BiInS2 (No. 11) | HSE06 | theoretical Eg: 0.83 eV